DFT results

According to PBEsol+DMFT, NbVAu2 (P4/mmm) (-0.75% biaxial strain in the (110) plane) has a Sommerfeld coefficient of 18.196 mJ/(mol K²). According to r2SCAN+rVV10, KCeNpS4 (Imma) has an E above hull of 107 meV atom⁻¹, an E_coh of 5.15 eV/atom, a density of states at the Fermi energy of 0.86 per eV per atom, a band-structure Sommerfeld coefficient γ_band of 14.14 mJ/(mol K²), a ρ of 4.23 g/cm³ and an energy of formation including the spin-orbit interaction of -1.933 eV/atom.